Computed values

| formula | space group | case | theory | remark | result | lab value |
|---|---|---|---|---|---|---|
| monoclinic Cu₂HgGeTe₂Se₂ | C2 | vacancy on the Hg sublattice (V_{Hg}), Δμ at the growth limit of lowest defect ΔH_f | r²SCAN+rVV10 with HSE06 band edges | - | E_f(q = 0, E_F = E_VBM) 1.02 eV; E_f(q = -1, E_F = E_VBM) 1.08 eV; E_f(q = -2, E_F = E_VBM) 1.33 eV | - |
| Pt3Ta on amorphous SiO2 | - | - | r2SCAN | a learned potential made the glass | effective metal work function 4.77 eV; vacuum work function of the electrode cleaved from the insulator 4.92 eV; work of separation with slabs frozen at the interface geometry 0.660 J m⁻² | - |
| rhombohedral calcium orthovanadate | R3̄m | - | r2SCAN | has imaginary modes | phonon ω_min (imaginary modes negative) -121 cm^-1; maximum phonon frequency 1012 cm^-1; maximum ω_LO(Γ) 1012 cm^-1 | - |
| PuNi3-type YNi₃ | - | - | r²SCAN with spin–orbit coupling | - | net spin magnetization 0.14 T | saturation moment per atom = 0.03 μB (magnetic measurement) |
| monoclinic SrCeGe₂O₇ | C2 | - | r2SCAN | - | ⟨q_Bader⟩(Sr) 1.67 e; ⟨q_Bader⟩(Ce) 2.47 e; ⟨q_Bader⟩(Ge) 2.47 e; ⟨q_Bader⟩(O) -1.30 e | - |
| triclinic Zn₂RuCl₈ | P1̄ | - | r²SCAN+rVV10 | - | electron effective mass m* (in-plane) 7.1 m0; m_e* (DOS) 9.2 m0; N_c at 300 K 7e+20 per cm³; separation between the lowest conduction band and the next one of the same spin 0.17 eV; hole effective mass 3.9 m0; in-plane hole mass 2.6 m0 | - |
| orthorhombic La₂Pd₄Al₃ | Cmce | - | PBEsol | - | bulk modulus B_0 107 GPa | - |
| tetragonal Ti₃RuCu₄ | P4/mmm | - | PBEsol | - | polycrystalline transverse sound velocity 3.129 km/s; Debye temperature from elastic wave velocities 440.9 K | - |